optB88-vdW run on Pb3Ge7 [Cm] finished: volume of the unit cell = 594.4 Å³, number of atoms in the cell = 20
PBEsol run on ZrCrN2 [P4/mmm] finished: volume of the unit cell = 42.12 Å³, number of atoms in the cell = 4
r2SCAN run on RbSrAs [P4/nmm] finished: volume of the unit cell = 238.0 Å³, number of formula units Z = 2
PET-OMat-S (machine-learned potential) run on Ti2RuSi2 [P4/mbm] finished: volume of the unit cell = 147.0 Å³, number of atoms in the cell = 10